| formula | symmetry | case | method | remark | result |
|---|---|---|---|---|---|
| Rh4NiMo3 | I4/mmm | - | r2SCAN meta-GGA | - | 4d-projected local density of states at the Fermi level per eV per molybdenum atom 0.74; 3d-projected local density of states at the Fermi level per eV per nickel atom 1.01; 4d-projected local density of states at the Fermi level per eV per rhodium atom 0.51 |
| La6InSb | P4/mmm | - | r2SCAN meta-GGA | - | abs(C_Q) for Sb 20.1 MHz; highest ν_NQR(Sb) 6.02 MHz |
| a-Si0.4Al0.36La0.24O1.7 | - | - | r²SCAN+rVV10 | a learned potential made the glass | phonon heat capacity C_v(100 K) in the harmonic approximation 0.212 kJ/(kg K); phonon heat capacity C_v(150 K) in the harmonic approximation 0.322 kJ/(kg K); phonon heat capacity C_v(200 K) in the harmonic approximation 0.413 kJ/(kg K); phonon heat capacity C_v(250 K) in the harmonic approximation 0.486 kJ/(kg K); phonon heat capacity C_v(300 K) in the harmonic approximation 0.546 kJ/(kg K); phonon heat capacity C_v(400 K) in the harmonic approximation 0.631 kJ/(kg K) |
| MoAlIn2O6 | R3 | evaluated at temperature T = 600 K | r²SCAN+U | - | κ_lat (a axis) 5.4 W/(m K); lattice thermal conductivity along the b axis 5.4 W/(m K); c-axis lattice thermal conductivity 4.8 W/(m K) |